amorphous B<sub>15</sub>Cr<sub>15</sub>Fe<sub>70</sub> alloy was studied in DFT (r2SCAN) (remark: a learned potential made the glass), where its S<sub>vib</sub> at T = 300 K equals 3.16 k_B per atom and its zero point energy E<sub>ZP</sub> equals 44.9 meV per atom.
a-Ta<sub>0.63</sub>La<sub>0.37</sub>O<sub>2.13</sub> was studied in r2SCAN+rVV10 (remark: a learned potential made the glass), where its S<sub>vib</sub> at T = 300 K equals 2.65 k_B per atom and its zero point energy E<sub>ZP</sub> equals 65.7 meV per atom.
a-Si<sub>0.95</sub>Al<sub>0.05</sub>O<sub>x</sub>N<sub>y</sub> (N/(N+O) = 0.33) was studied in r2SCAN+rVV10 (remark: a learned potential made the glass), where its S<sub>vib</sub> at T = 300 K equals 1.48 k_B per atom and its zero point energy E<sub>ZP</sub> equals 107 meV per atom.
amorphous Hf39Al34Si27 oxide was studied in r2SCAN+rVV10 (remark: a learned potential made the glass), where its S<sub>vib</sub> at T = 300 K equals 1.96 k_B per atom and its zero point energy E<sub>ZP</sub> equals 85.1 meV per atom.
Within r2SCAN+rVV10, a-Zr<sub>0.71</sub>Ta<sub>0.29</sub>O<sub>2.145</sub> (remark: a learned potential made the glass) is found to have a S<sub>vib</sub> at T = 300 K of 2.32 k_B per atom and a zero point energy E<sub>ZP</sub> of 69.5 meV per atom.
a-Si–C–H (10 at.% Si, 58 at.% C and 32 at.% H, mass density 2.470 g cm⁻³) was studied in r2SCAN+rVV10 (remark: a learned potential made the glass; the glass is under strong stress), where its S<sub>vib</sub> at T = 300 K equals 0.674 k_B per atom and its zero point energy E<sub>ZP</sub> equals 202 meV per atom.
a-La<sub>0.5</sub>Pb<sub>0.19</sub>Hf<sub>0.17</sub>Bi<sub>0.14</sub>O<sub>1.49</sub> was studied in r2SCAN+rVV10 (remark: a learned potential made the glass), where its S<sub>vib</sub> at T = 300 K equals 3.31 k_B per atom and its zero point energy E<sub>ZP</sub> equals 49.6 meV per atom.
a-Hf<sub>0.4</sub>La<sub>0.25</sub>Ta<sub>0.23</sub>Sr<sub>0.12</sub>O<sub>1.87</sub> was studied in r2SCAN+rVV10 (remark: a learned potential made the glass), where its S<sub>vib</sub> at T = 300 K equals 2.71 k_B per atom and its zero point energy E<sub>ZP</sub> equals 62.8 meV per atom.
Within r2SCAN+rVV10, a-Sn<sub>0.75</sub>W<sub>0.13</sub>In<sub>0.12</sub>O<sub>2.07</sub> (remark: a learned potential made the glass) is found to have a S<sub>vib</sub> at T = 300 K of 2.41 k_B per atom and a zero point energy E<sub>ZP</sub> of 69.3 meV per atom.
amorphous Hf76Sc14Ta10 oxide was studied in r2SCAN+rVV10 (remark: a learned potential made the glass), where its S<sub>vib</sub> at T = 300 K equals 2.41 k_B per atom and its zero point energy E<sub>ZP</sub> equals 68.1 meV per atom.
a-Si<sub>0.93</sub>Al<sub>0.07</sub>O<sub>x</sub>N<sub>y</sub> (N/(N+O) = 0.93) was studied in r2SCAN+rVV10 (remark: a learned potential made the glass), where its S<sub>vib</sub> at T = 300 K equals 1.202 k_B per atom and its zero point energy E<sub>ZP</sub> equals 111 meV per atom.
an amorphous solid of 70.0% TeO2, 30.0% B2O3 by moles was studied in r2SCAN+rVV10 (remark: a learned potential made the glass), where its S<sub>vib</sub> at T = 300 K equals 2.25 k_B per atom and its zero point energy E<sub>ZP</sub> equals 90.3 meV per atom.
a-Ti<sub>0.5</sub>Hf<sub>0.33</sub>Al<sub>0.17</sub>O<sub>1.915</sub> was studied in r2SCAN+rVV10 (remark: a learned potential made the glass), where its S<sub>vib</sub> at T = 300 K equals 2.09 k_B per atom and its zero point energy E<sub>ZP</sub> equals 75.3 meV per atom.
a-Ge<sub>16</sub>Se<sub>75</sub>Te<sub>9</sub> was studied in r2SCAN+rVV10 (remark: a learned potential made the glass), where its S<sub>vib</sub> at T = 300 K equals 5.16 k_B per atom and its zero point energy E<sub>ZP</sub> equals 25.8 meV per atom.
amorphous Si54B46 oxide was studied in r2SCAN+rVV10 (remark: a learned potential made the glass), where its S<sub>vib</sub> at T = 300 K equals 1.66 k_B per atom and its zero point energy E<sub>ZP</sub> equals 116 meV per atom.
amorphous B<sub>10</sub>Co<sub>81</sub>Mo<sub>9</sub> alloy was studied in DFT (r2SCAN) (remark: a learned potential made the glass), where its S<sub>vib</sub> at T = 300 K equals 3.39 k_B per atom and its zero point energy E<sub>ZP</sub> equals 41.3 meV per atom.
a-Ge<sub>0.63</sub>Nb<sub>0.29</sub>Ti<sub>0.08</sub>O<sub>2.145</sub> was studied in r2SCAN+rVV10 (remark: a learned potential made the glass; the cells have voids), where its S<sub>vib</sub> at T = 300 K equals 2.32 k_B per atom and its zero point energy E<sub>ZP</sub> equals 76.8 meV per atom.
Within r2SCAN+rVV10, a-Zn<sub>0.78</sub>Ga<sub>0.12</sub>W<sub>0.1</sub>O<sub>1.26</sub> (remark: a learned potential made the glass) is found to have a S<sub>vib</sub> at T = 300 K of 2.77 k_B per atom and a zero point energy E<sub>ZP</sub> of 61.9 meV per atom.
Within r2SCAN+rVV10, a-Ti<sub>0.53</sub>Nb<sub>0.37</sub>La<sub>0.1</sub>O<sub>2.135</sub> (remark: a learned potential made the glass) is found to have a S<sub>vib</sub> at T = 300 K of 2.26 k_B per atom and a zero point energy E<sub>ZP</sub> of 71.8 meV per atom.
a-Ga<sub>8</sub>Ge<sub>12</sub>Sb<sub>14</sub>Te<sub>66</sub> was studied in r2SCAN+rVV10 (remark: a learned potential made the glass), where its S<sub>vib</sub> at T = 300 K equals 5.79 k_B per atom and its zero point energy E<sub>ZP</sub> equals 19.0 meV per atom.
a-Sn<sub>0.53</sub>In<sub>0.35</sub>Zn<sub>0.12</sub>O<sub>1.705</sub> was studied in r2SCAN+rVV10 (remark: a learned potential made the glass), where its S<sub>vib</sub> at T = 300 K equals 2.51 k_B per atom and its zero point energy E<sub>ZP</sub> equals 65.0 meV per atom.
Within r2SCAN+rVV10, a-Hf<sub>0.67</sub>Zr<sub>0.2</sub>Si<sub>0.13</sub>O<sub>2</sub> (remark: a learned potential made the glass) is found to have a S<sub>vib</sub> at T = 300 K of 2.30 k_B per atom and a zero point energy E<sub>ZP</sub> of 72.5 meV per atom.
Within r2SCAN+rVV10, a-Al<sub>0.7</sub>Si<sub>0.3</sub>O<sub>1.65</sub> (remark: a learned potential made the glass) is found to have a S<sub>vib</sub> at T = 300 K of 1.61 k_B per atom and a zero point energy E<sub>ZP</sub> of 95.4 meV per atom.
amorphous Ta61Nb17Bi11Ge11 oxide was studied in r2SCAN+rVV10 (remark: a learned potential made the glass), where its S<sub>vib</sub> at T = 300 K equals 2.51 k_B per atom and its zero point energy E<sub>ZP</sub> equals 70.5 meV per atom.